* NiSbAs in Cc: HSEsol unit cell volume 234.5 Å³, number of formula units Z 4
* YAu3O6 in C2/c, No. 15: DFT (r2SCAN) volume of the unit cell (80 atoms) 1080 Å³
* KInAs in C2/m, No. 12: hybrid DFT (HSE06) cell volume 376.2 Å³, number of atoms in the cell 12
* ScY2Al2N5 in C2/m: PET-OMat-S (machine-learned potential) unit cell volume (Z = 2) 241.7 Å³, volume per atom 12.08 Å³
* Sr8Pt8Te7SeO48 in P312: r2SCANh conventional cell volume 1007 Å³, number of formula units Z 1, volume per atom 13.98 Å³
* IrCo2 in C2/c: DFT (PBE) unit cell volume (12 atoms) 146.3 Å³, volume per atom 12.19 Å³
* Ti2ZnSi in Pmmm, No. 47: DFT (PBEsol) volume of the conventional unit cell (Z = 1) 57.61 Å³, volume per atom 14.40 Å³
* Cs2AgBiF6 in Fm-3m, No. 225: r2SCAN+rVV10 unit cell volume (40 atoms) 800.8 Å³
* SnSi3 in P3m1, No. 156: GFN1-xTB (tight binding) conventional cell volume 96.51 Å³, number of formula units Z 1
* RhPd in I41/amd, No. 141: hybrid DFT (HSE06) cell volume V 113.0 Å³, number of formula units Z 4
* lanthanum sulfide in R-3c, No. 167: B3LYP volume of the unit cell (hexagonal axes) 924.1 Å³, number of formula units Z 6
* In2PAs in P3m1, No. 156: DFT (PBEsol) unit cell volume 107.1 Å³, number of formula units Z 1, volume per atom 26.77 Å³